Simulation summary

When La2Si3O9 in P63/m is calculated with r2SCAN + SOC, the SOC-corrected r2SCAN band gap is 4.91 eV.

We ran r2SCAN + SOC on Li2CsSeBr in I4mm and found that its SOC-corrected r2SCAN band gap is 3.77 eV.

When KMgAuTe2 in Cmme is calculated with r2SCAN + SOC, the SOC-corrected r2SCAN band gap is 2.08 eV.

When Rb3Ca2F7 in I4/mmm is calculated with r2SCAN + SOC, the SOC-corrected r2SCAN band gap is 6.95 eV.

We ran r2SCAN + SOC on C3H5N5O3Zn in Cc and found that its SOC-corrected r2SCAN band gap is 5.06 eV.

When AcLiCl4 in I41/a is calculated with r2SCAN + SOC, the SOC-corrected r2SCAN band gap is 6.04 eV.

When VAlO4 in P2/c is calculated with r2SCAN + SOC, the SOC-corrected r2SCAN band gap is 1.79 eV.